First-principles data

## GaHf₃Mn₂Sb₂Zr (space group Amm2, No. 38)
r²SCAN results
remark: not the ground state
total magnetic moment: 6.63 μB/formula unit